Computed values

| Formula | Space group | Functional | Bulk elastic modulus [GPa] |
|---|---|---|---|
| monoclinic BiK<sub>2</sub>Sn | P2<sub>1</sub>/m | DFT (r2SCAN) | 17 |
| DyWO4Cl | C2/m | DFT (r2SCAN) | 80 |
| trigonal Ag<sub>2</sub>MgSrZn<sub>2</sub> | P-3m1 | DFT (r2SCAN) | 54 |
| rhombohedral I<sub>6</sub>In<sub>2</sub>NaY | R3 | SevenNet-l3i5 (machine-learned potential) | 8 |